{"compound": "rhombohedral Rb6BaBi7O21", "space_group": "R-3", "system": "start: r²SCAN", "method": "G0W0@r²SCAN", "reduction in band dispersion at E_F by G₀W₀ corrections to r²SCAN [%]": -16, "occupied bandwidth from G₀W₀ on top of r²SCAN [eV]": 11.80}